Simulation summary

HSE06 hybrid DFT gives Ba₂CaTeO₆ (Fm-3m) an electronic permittivity of 3.55, a refractive index of 1.88, a birefringence of 0.000, a reflectance below the gap of 0.094 and an electronic polarisability of 16.3 Å³ per formula unit.